AuNaTe (Pmma); r2SCAN+rVV10; conventional cell volume (6 atoms) 168.6 Å³
Sc2ZnSiO6 (P21/c); SevenNet-0+D3(BJ) (machine-learned potential); conventional cell volume 195.2 Å³; number of formula units Z 2
AlB3N3As (R3m); PET-OMAD-S (machine-learned potential); conventional cell volume (hexagonal axes) 213.4 Å³; number of atoms in the cell 24
CoF₆MgMn (Cmm2); r2SCAN+U; conventional cell volume 428.4 Å³; number of formula units Z 4; volume per atom 11.90 Å³
Al₂Ca₂FInO₁₂Si₃ (P2₁/m); r2SCAN meta-GGA; conventional cell volume (Z = 2) 472.9 Å³
rutile O₂Ti; MACE-MPA-0+D3(BJ) (machine-learned potential); conventional cell volume 62.86 Å³; number of formula units Z 2
AuO₄S (I4̄); rMS-RPBEl (remark: doubtful: it relaxed to a cell whose proportions differ from the given one's by over 8%); conventional cell volume 181.4 Å³; number of atoms in the cell 12
Zr4Mo3 (P6/mmm); r2SCAN meta-GGA; conventional cell volume 137.2 Å³; number of formula units Z 1
Ta (Im3̄m); HSE06 hybrid DFT; conventional cell volume 36.12 Å³; number of atoms in the cell 2
ScSbF6 (P21); r2SCAN+rVV10; conventional cell volume (16 atoms) 204.6 Å³
LuO₃Y (Cm); r2SCAN meta-GGA; conventional cell volume (Z = 6) 399.6 Å³
Pb₂S (P4/nmm); r2SCAN+rVV10; conventional cell volume (78 atoms) 2165 Å³